Calculated properties

AuNiY<sub>2</sub>C in P4/mmm, #123
functional: DFT-r2SCAN
worst-axis resistivity scaling figure of merit ρ<sub>0</sub> × λ: 16.4 ×10⁻¹⁶ Ω m²

Co<sub>5</sub>Ca<sub>2</sub>B<sub>4</sub> in Fmmm, #69
functional: DFT-r2SCAN
worst-axis resistivity scaling figure of merit ρ<sub>0</sub> × λ: 19.4 ×10⁻¹⁶ Ω m²
degree of spin polarization of the current: -4 %

GaNi<sub>2</sub>Mg<sub>2</sub> in Immm, #71
functional: DFT-r2SCAN
worst-axis resistivity scaling figure of merit ρ<sub>0</sub> × λ: 15.6 ×10⁻¹⁶ Ω m²

ZrAg4 in I4/m
functional: DFT-r2SCAN
worst-axis resistivity scaling figure of merit ρ<sub>0</sub> × λ: 31.9 ×10⁻¹⁶ Ω m²